Crystal, Method, Remark, Valence band offset Ev(bottom layer) − Ev(top layer) [eV]
vertical WSi2N4/MoTe2 heterostructure of monolayers, r2SCAN+rVV10 with HSE06 band edges, this method failed a lab check: barrier for holes, 0.657
vertical HfS2/ZrS3 heterostructure of monolayers, r2SCAN+rVV10 with HSE06 band edges, this method failed a lab check: barrier for holes, 0.208
PtO2 on PtSe2, r2SCAN+rVV10 with HSE06 band edges, this method failed a lab check: barrier for holes, 2.13
Mo0.5W0.5Se2 on WS2, r2SCAN+rVV10 with HSE06 band edges, this method failed a lab check: barrier for holes, -0.399
MoTeSe on GaS, r2SCAN+rVV10 with HSE06 band edges, this method failed a lab check: barrier for holes, -1.062